| crystal | symmetry | system | theory | mean atomic volume [Å3/atom] |
|---|---|---|---|---|
| K2TiAs2O6 | No. 166 | - | DFT (r2SCAN) | 14.7 |
| Rh8IrAg3Zn12 | Cmmm | - | DFT (r2SCAN) | 13.8 |
| B2AsSb | No. 115 | at 8 GPa | DFT (r2SCAN) | 15.0 |
| γ-titanium monoaluminide | No. 123 | - | DFT-PBE | 16.2 |